{"compound": "tetragonal Cu2ScYO2Te2", "space_group": "P4mm, no. 99", "method": "MACE-MPA-0 (machine-learned potential)", "unit cell volume (Z = 1) [Å³]": 146.7}
{"compound": "monoclinic Ga4V3Ta", "space_group": "Cm, no. 8", "method": "hybrid DFT (HSE06)", "unit cell volume [Å³]": 232.8, "number of formula units Z": 2}
{"compound": "Ca2CdSb2", "space_group": "Pnma", "method": "HSE06+D3", "unit cell volume [Å³]": 551.8, "number of atoms in the cell": 20}
{"compound": "WNi6Sn", "space_group": "P4/mmm", "method": "PET-OMat-S (machine-learned potential)", "unit cell volume (8 atoms) [Å³]": 99.73, "volume per atom [Å³]": 12.47}
{"compound": "Fe8Ga", "space_group": "R-3", "method": "DFT (r2SCAN)", "unit cell volume (hexagonal axes) [Å³]": 321.6, "number of atoms in the cell": 27}
{"compound": "orthorhombic Ga2In2PAs3", "space_group": "Pmm2, no. 25", "method": "DFT (PBE)", "unit cell volume (8 atoms) [Å³]": 206.5}
{"compound": "NbVGeC", "space_group": "P63mc", "method": "DFT (r2SCAN)", "unit cell volume [Å³]": 104.6, "number of atoms in the cell": 8}
{"compound": "AsSe2", "space_group": "P21", "method": "rVV10", "unit cell volume [Å³]": 626.9, "number of atoms in the cell": 24}
{"compound": "tetragonal Zr2Pb3Te7", "space_group": "I4/mmm, no. 139", "method": "PET-OMAD-S (machine-learned potential)", "unit cell volume (24 atoms) [Å³]": 779.7}
{"compound": "zincite (ZnO)", "method": "DFT (r2SCAN)", "unit cell volume [Å³]": 47.23, "number of atoms in the cell": 4}
{"compound": "tetragonal Al6Cu2NiCoIr2", "space_group": "I4mm, no. 107", "method": "SevenNet-l3i5 (machine-learned potential)", "unit cell volume [Å³]": 313.7, "number of formula units Z": 2, "volume per atom [Å³]": 13.07}
{"compound": "CoRuSbTe3", "space_group": "P21", "method": "r2SCAN+rVV10", "unit cell volume (12 atoms) [Å³]": 254.8, "volume per atom [Å³]": 21.23}
{"compound": "rhombohedral W2Ti3", "space_group": "R-3m, no. 166", "method": "DFT (r2SCAN)", "unit cell volume (hexagonal axes, Z = 3) [Å³]": 246.4}
{"compound": "monoclinic AlGa5Sb6", "space_group": "Cm, no. 8", "method": "revPBE", "unit cell volume (24 atoms) [Å³]": 747.7, "volume per atom [Å³]": 31.15}
{"compound": "tetragonal Ni9Mn2W", "space_group": "P4/mmm, no. 123", "method": "DFT (r2SCAN)", "unit cell volume [Å³]": 136.6, "number of formula units Z": 1, "volume per atom [Å³]": 11.38}
{"compound": "triclinic NbZrBaSe5", "space_group": "P-1, no. 2", "method": "DFT (r2SCAN)", "unit cell volume [Å³]": 930.2, "number of formula units Z": 4}